First-principles data

compound	space group	functional	result
Cd₃STe₂	#8	r2SCAN	volume of the unit cell 381.3 Å³; number of atoms in the cell 12
ZnMn2O3	I-4m2	r2SCAN	volume of the unit cell 448.2 Å³; number of atoms in the cell 36
Co₂HfSi₂	#139	LDA	volume of the unit cell 126.4 Å³; number of atoms in the cell 10
Ca3GeI8	R-3m	r²SCAN+rVV10	volume of the unit cell (hexagonal axes) 1415 Å³; number of atoms in the cell 36; volume per atom 39.31 Å³
B3 AlSb	-	PBE	volume of the unit cell (8 atoms) 240.8 Å³
GaCuS₂	#156	PET-OMAD-S (machine-learned potential)	volume of the unit cell (Z = 1) 66.61 Å³; volume per atom 16.65 Å³
LiTi₂C	#8	PET-OMat-S (machine-learned potential)	volume of the unit cell (Z = 2) 122.1 Å³; volume per atom 15.26 Å³
BaBi₂O₄	#166	r²SCAN+D3(BJ)	volume of the unit cell (hexagonal axes) 426.5 Å³; number of atoms in the cell 21
LaCuS2	Pmma	vdW-DF2	volume of the unit cell 214.1 Å³; number of atoms in the cell 8; volume per atom 26.76 Å³
B2 FeSi	-	LDA	volume of the unit cell (2 atoms) 20.04 Å³
Mg₃Ni₂Al	#227	r2SCAN	volume of the unit cell (Z = 16) 1493 Å³
Ru₂Ir₉Co	#123	PBEsol	volume of the unit cell 163.8 Å³; number of formula units Z 1